When orthorhombic La3GaGe in Pmmn, no. 59 is calculated with r²SCAN, the interband ε2 (0.5 eV) is 60, the interband ε2 (0.75 eV) is 44, the interband ε2 (1 eV) is 31, the interband ε2 (1.25 eV) is 27, the interband ε2 (1.5 eV) is 22 and the interband ε2 (2 eV) is 17.